| crystal | space group | system | theory | remark | result |
|---|---|---|---|---|---|
| Fe₂Co₂Pt₄Ni₅ | Cm, no. 8 | - | r2SCAN meta-GGA | - | N(E) within ~0.4 eV of EF 0.763 states/eV per atom; spin polarisation near the Fermi level -61.63 %; maximum spin magnetic moment on a single atom 3.288 Bohr magnetons |
| Ta2Ir5RuC4 | I4/mmm | - | HISS | - | N(E) within ~0.4 eV of EF 0.268 states/eV per atom |
| Mn₂FeSi | I4/mmm, no. 139 | - | r2SCAN meta-GGA | - | N(E) within ~0.4 eV of EF 0.753 states/eV per atom; spin polarisation near the Fermi level -11.18 % |
| OsRuAl₄ | P2₁/c, no. 14 | superlattice, 2/2 stacking | TASK | doubtful: differences from other cells or methods may come from unequal k-meshes, smearings or other settings | N(E) within ~0.4 eV of EF 0.323 states/eV per atom |
| Hf₄Ti₂OsRu | P4/mmm, no. 123 | - | DFT-LDA | - | N(E) within ~0.4 eV of EF 1.170 states/eV per atom |
| Ti₅Si | R32, no. 155 | neutral V_Si center, 24-atom simulation cell | rev-vdW-DF2 | - | N(E) within ~0.4 eV of EF 1.180 states/eV per atom |
| ordered ZrPtSe₂.₅Te₁.₅ | P3m1, no. 156 | - | TASK | - | N(E) within ~0.4 eV of EF 0.227 states/eV per atom |
| Ti₈C₅ | R-3m, no. 166 | Br_C center (site 2 of 3), substituted fraction x = 1/10 | r²SCAN+SOC | - | N(E) within ~0.4 eV of EF 0.465 states/eV per atom |
| ordered In₄.₅Ga₀.₅Sn | P4/mmm, no. 123 | neutral Gaᵢ center, 24-atom simulation cell | HSE06 hybrid DFT | doubtful: a label or description may not fit the structure that was computed | N(E) within ~0.4 eV of EF 0.401 states/eV per atom |
| ordered LaTe₀.₅Se₀.₂₅S₀.₂₅ | P2/m, no. 10 | I_Se center, substituted fraction x = 1/4 | HISS | doubtful: the average over energy may be far from the value at the Fermi level itself, and can even change the other way | N(E) within ~0.4 eV of EF 0.393 states/eV per atom |
| Mg₆Rh₂Pt | P-3m1, no. 164 | Ni_Rh center, substituted fraction x = 1/8 | r2SCAN meta-GGA | - | N(E) within ~0.4 eV of EF 0.330 states/eV per atom |
| Ag10InSn | C2/m | -3% biaxial strain in the (001) plane | r²SCAN+SOC | doubtful | N(E) within ~0.4 eV of EF 0.297 states/eV per atom |
| ZrTaPtGe₂ | Cm, no. 8 | - | HSE06 hybrid DFT | - | N(E) within ~0.4 eV of EF 0.379 states/eV per atom |
| Sr₂CaZn₃Sn₄ | P-4m2, no. 115 | neutral V_Sr center, 30-atom simulation cell | r²SCAN+rVV10 | - | N(E) within ~0.4 eV of EF 0.330 states/eV per atom |
| HfZr₅In₃N₃ | Cm, no. 8 | - | GAM | - | N(E) within ~0.4 eV of EF 0.401 states/eV per atom |
| Pd₂InF₈ | C2/m, no. 12 | +0.5% [010] uniaxial strain | HISS | - | N(E) within ~0.4 eV of EF 0.101 states/eV per atom; strain-induced change in total energy 0.163 meV per atom; uniaxial stress (tension positive) 0.745 GPa |
| Mg₆ZnAl | C2/m, no. 12 | - | DFT (PBEsol) | - | N(E) within ~0.4 eV of EF 0.388 states/eV per atom |
| ordered TiW₀.₅Mo₀.₅SSe₃ | Pmm2, no. 25 | (010) biaxial strain, ε = -1% | DFT-LDA | - | N(E) within ~0.4 eV of EF 0.584 states/eV per atom |
| Mg2GdCu | I4/mmm | - | r2SCAN meta-GGA | - | N(E) within ~0.4 eV of EF 0.450 states/eV per atom; G_Hill 16.79 GPa; VRH Young's modulus 45.33 GPa; highest Γ-point phonon frequency of the simulation cell 254.6 cm⁻¹; maximum spin magnetic moment on a single atom 7.401 Bohr magnetons; Poisson's ratio (Voigt–Reuss–Hill average) 0.349 |
| indium monobismuthide | P4/nmm, no. 129 | - | HSE06 hybrid DFT | - | N(E) within ~0.4 eV of EF 0.270 states/eV per atom |
| Fr3Bi | Fm-3m | Sn substituting for Bi, 1 in 8 | DFT (PBEsol) | - | N(E) within ~0.4 eV of EF 0.578 states/eV per atom |
| Ti₂Ga | I4/mmm, no. 139 | neutral Ti_Ga center, 27-atom simulation cell | r²SCAN+SOC | - | N(E) within ~0.4 eV of EF 0.829 states/eV per atom |
| Zr₅C₃N₂ | C2/m, no. 12 | Ti_Zr center (site 3 of 3), substituted fraction x = 1/15 | r2SCAN meta-GGA | - | N(E) within ~0.4 eV of EF 0.230 states/eV per atom |
| Ga₃Al₃N₅As | P3m1, no. 156 | - | DFT (PBEsol) | - | N(E) within ~0.4 eV of EF 0.150 states/eV per atom |
| TaWS₂Se₂ | P3m1, no. 156 | neutral S_Se center (next to 3 W), 24-atom simulation cell | r²SCAN+rVV10 | - | N(E) within ~0.4 eV of EF 0.341 states/eV per atom |
| Ta₂NbSi₂ | P4/mbm, no. 127 | - | WC | - | N(E) within ~0.4 eV of EF 0.564 states/eV per atom |
| Fe3B | Pnma | +1% biaxial strain in the (010) plane | HSE06 hybrid DFT | - | N(E) within ~0.4 eV of EF 0.265 states/eV per atom; spin polarisation near the Fermi level -25.85 %; maximum spin magnetic moment on a single atom 2.947 Bohr magnetons |
| TaMo2N3 | P-31m | neutral N vacancy, 36-atom cell | TM | doubtful: the average over energy may be far from the value at the Fermi level itself, and can even change the other way | N(E) within ~0.4 eV of EF 0.410 states/eV per atom |
| Cu2Cr3TaS8 | P2/m | Co substituting for Cu, 1 in 4 | r²SCAN+rVV10 | not the ground state | N(E) within ~0.4 eV of EF 0.165 states/eV per atom; spin polarisation near the Fermi level -18.65 %; total spin moment per cell 19.96 Bohr magnetons; maximum spin magnetic moment on a single atom 2.853 Bohr magnetons |
| Fe2Co7Ni3 | Cm | - | HSE06 hybrid DFT | - | N(E) within ~0.4 eV of EF 0.350 states/eV per atom; spin polarisation near the Fermi level -38.06 %; maximum spin magnetic moment on a single atom 3.197 Bohr magnetons |
| Ni6Ga4AlSn | I4/mmm | - | vdW-DF2 | - | N(E) within ~0.4 eV of EF 0.386 states/eV per atom |
| Ir₂₁B₆Sn₂ | Fm-3m, no. 225 | - | DFT (PBEsol) | - | N(E) within ~0.4 eV of EF 0.659 states/eV per atom |